First-principles data

[r²SCAN] Al3Cu2PdSc3 (No. 189): average volume per atom = 16.9 Å³ per atom
[PET-OMAD-S (machine-learned potential)] Y4Ba3O9 (No. 146), biaxially strained by +2% in the (10-10) plane, cell otherwise fixed: ΔE vs. the undeformed cell = 9.613 meV/atom, direction-averaged in-plane stress σip (positive for tension) = 4.428 GPa
[r²SCAN] Li3NaS2 (No. 115): formation energy per atom = -1.43 eV per atom
[r2SCAN+U] GaCuRbF6 (No. 5): abs(CQ) for Cu = 144 MHz, highest zero-field quadrupole resonance frequency of the Cu nuclei = 71.9 MHz, Vzz at the Ga nucleus = 2.78 ×10²¹ V/m², electric field gradient asymmetry η at the gallium nucleus = 0.71, abs(CQ) for Ga = 11.5 MHz, highest zero-field quadrupole resonance frequency of the Ga nuclei = 6.20 MHz
[r²SCAN] AlAgTe2 (No. 31), biaxially strained by +1.6% in the (100) plane, cell otherwise fixed (remark: without LO-TO splitting): ω_max(Γ) = 349 cm⁻¹
[r²SCAN] Pd2Sc2Ge (No. 15): second-order elastic constant C11 = 183 GPa, second-order elastic constant C12 = 104 GPa, second-order elastic constant C13 = 91.0 GPa, second-order elastic constant C22 = 150 GPa, second-order elastic constant C23 = 92.3 GPa, second-order elastic constant C33 = 194 GPa
[r²SCAN] Mn2AgSe4 (No. 10): free-carrier plasma frequency = 2.61 eV, Fermi velocity vF (rms) = 4.31 ×10⁵ m/s, λ × ρ0 = 33.1 ×10⁻¹⁶ Ω m², minimum plasma frequency = 2.35 eV, maximum plasma energy ħω_p = 2.84 eV, resistivity scaling figure of merit ρλ for the best axis = 29.4 ×10⁻¹⁶ Ω m²
[r2SCAN+rVV10] cubic SrS(100) with a cubic RuAl(100) overlayer: shortest interatomic distance across the interface = 2.63 angstrom, interface dipole barrier = 1.85 eV
[r²SCAN] Pt9MnLa2 (No. 123): formation energy per atom = -0.72 eV per atom
[HSE] PtCo4Fe, (10-10)-oriented film, ≈10-Å-thick layer: work function Φ = 4.28 eV
[r2SCAN+rVV10] Pb2I3Br (No. 186): hole effective mass in the ab plane = 3.9 mₑ, hole effective mass along c = 1.9 mₑ
[r²SCAN] EuSr2TeO6 (No. 14): total magnetic moment per atom = 0.70 μB per atom
[HSE] SnIn10S14 (No. 6): calculated lowest direct bandgap = 1.85 eV
[r²SCAN] weberite-type NbLa3O7 (No. 62): r.m.s. amplitude of vibration of oxygen parallel to the a axis at 298 K = 0.087 angstrom, rms displacement of O along the b axis at 298 K = 0.103 angstrom, u_rms of O along c at 298 K = 0.130 angstrom
[r2SCAN+rVV10 with HSE06 band edges] P43212 ZnP2(001) on Immm LiC(011): valence band offset of ZnP2 with respect to LiC = 2.68 eV, conduction band offset of ZnP2 with respect to LiC = 0.162 eV
[r2SCAN+U+rVV10] NiAg2KCl8 (No. 2): total magnetic moment per atom = 0.00 μB per atom